Simulation summary

crystal  space group  theory  result
In4GaN5  C2/m  DFT (PBEsol)  unit-cell volume 239.1 Å³; number of atoms in the cell 20
Ba5Fe5In2(SO4)12  P-1  r2SCAN+U  unit-cell volume 992.9 Å³; number of atoms in the cell 72; volume per atom 13.79 Å³
RhNi  P4/mmm  vdW-DF2  unit-cell volume 27.47 Å³; number of atoms in the cell 2
YRh2GaSi  P4/nmm  HSE06 hybrid DFT  unit-cell volume 168.2 Å³; number of formula units Z 2
LuSeBr  Pmmn  HSE06+D3  unit-cell volume 168.6 Å³; number of atoms in the cell 6
Ru4SbAs3  Pm  r2SCAN meta-GGA  unit-cell volume 128.8 Å³; number of formula units Z 1
SnHf2GeO8  P2  SevenNet-l3i5 (machine-learned potential)  unit-cell volume (12 atoms) 139.7 Å³; volume per atom 11.64 Å³
Pb4SSe2Te  P4/mmm  r2SCAN meta-GGA  unit-cell volume 242.0 Å³; number of formula units Z 1; volume per atom 30.26 Å³
YMgAu4  C2/m  r2SCAN meta-GGA  unit-cell volume 232.7 Å³; number of atoms in the cell 12
SnC2N2O2  P-1  rVV10  unit-cell volume (Z = 2) 208.6 Å³
AlAsSiO  P4/nmm  r2SCAN meta-GGA  unit-cell volume (Z = 2) 128.9 Å³; volume per atom 16.11 Å³
ThCr2Si2-type SrCo2Si2  -  SevenNet-l3i5 (machine-learned potential)  unit-cell volume (10 atoms) 167.2 Å³; volume per atom 16.72 Å³
Ca4CCl4  I4/mmm  DFT (PBEsol)  unit-cell volume 380.2 Å³; number of atoms in the cell 18
PbCl2 (lead chloride)  Fm-3m  r2SCAN meta-GGA  unit-cell volume 343.9 Å³; number of atoms in the cell 12
silicon-II  -  r2SCAN meta-GGA  unit-cell volume 60.98 Å³; number of atoms in the cell 4
Rb2In2As2O  C2/m  HSE06 hybrid DFT  unit-cell volume 392.3 Å³; number of atoms in the cell 14